Calculated properties

When CdHg3S3Se [R3m] is calculated with r²SCAN, the unit cell volume (hexagonal axes) is 641.3 Å³ and the number of atoms in the cell is 24.
When Pd3Ga2B [Pmm2, #25] is calculated with r²SCAN, the unit-cell volume (6 atoms) is 83.33 Å³.
We ran r²SCAN on MgCdH3F [Amm2] and found that its volume of the conventional unit cell is 138.2 Å³ and its number of atoms in the cell is 12.
We ran PBE on LaGdAsTe [P21/m] and found that its volume of the unit cell (8 atoms) is 239.3 Å³.
When PtAgCu3 [Cm, #8] is calculated with PBE, the unit cell volume (10 atoms) is 139.5 Å³.
We ran PBEsol on Sc2Rh4ZnAl [R-3m] and found that its cell volume V (hexagonal axes, 24 atoms) is 348.8 Å³ and its volume per atom is 14.53 Å³.
We ran r2SCAN+rVV10 on CaBr2 [P-3m1, #164] and found that its conventional cell volume (3 atoms) is 96.48 Å³.
We ran PBEsol on Ga3NAs2 [P3m1, #156] and found that its volume of the unit cell is 225.1 Å³, its number of formula units Z is 2 and its volume per atom is 18.75 Å³.
We ran PBEsol on Ca3VN3 [Cmcm, #63] and found that its unit cell volume is 433.8 Å³ and its number of atoms in the cell is 28.
When CaNi4Sn6 [I-42m, #121] is calculated with PET-OMat-S (machine-learned potential), the unit cell volume (22 atoms) is 439.8 Å³.
We ran PET-OMAD-S (machine-learned potential) on Bi2O3 [Fdd2] and found that its cell volume V (Z = 8) is 946.8 Å³.
When Zr4RuAu [P4/mmm, #123] is calculated with r²SCAN, the unit cell volume (6 atoms) is 120.6 Å³.
We ran LDA on Ta2Si [P63/mmc] and found that its unit cell volume (6 atoms) is 93.43 Å³ and its volume per atom is 15.57 Å³.
When ZrCo6Pt4Si2 [P-6m2] is calculated with PBEsol, the unit cell volume (Z = 1) is 169.1 Å³ and the volume per atom is 13.01 Å³.
We ran GAM on ZrTaSi [P4/nmm, #129] and found that its cell volume V is 105.0 Å³ and its number of formula units Z is 2.
We ran r²SCAN on Tb3Rh4In [P4/mmm, #123] and found that its conventional cell volume (Z = 1) is 152.0 Å³.
When TiW2 [I4/mmm, #139] is calculated with r²SCAN, the cell volume V (6 atoms) is 95.58 Å³ and the volume per atom is 15.93 Å³.
We ran MACE-MPA-0 (machine-learned potential) on TiPdNiGa [F-43m] and found that its unit cell volume (Z = 4) is 225.3 Å³.
We ran LDA on Cs3TaO8 [I-42m] and found that its cell volume is 415.1 Å³ and its number of formula units Z is 2.
We ran r²SCAN on Cs4CuAgNb2S8 [F222, #22] and found that its conventional cell volume is 2063 Å³ and its number of atoms in the cell is 64.
When La2Ge2Te [R-3m, #166] is calculated with LDA, the volume of the unit cell (hexagonal axes) is 395.6 Å³, the number of formula units Z is 3 and the volume per atom is 26.38 Å³.
We ran r²SCAN on potassium Kurrol's salt (KPO3) and found that its cell volume V (40 atoms) is 647.2 Å³ and its volume per atom is 16.18 Å³.
We ran HSE06 on AgSbSn2 [P4/mmm, #123] and found that its cell volume (Z = 1) is 98.95 Å³.
We ran PBEsol on β-Si3N4 and found that its unit cell volume is 146.7 Å³ and its number of atoms in the cell is 14.